Within rVV10, H₃Nb₂TaTe₆ (Cm, no. 8) (remark: doubtful) is found to have an electron band mass of 0.47 mₑ.